compound, symmetry, theory, unit cell volume [Å³], number of formula units Z
BN, F-43m, rev-vdW-DF2, 47.46, 4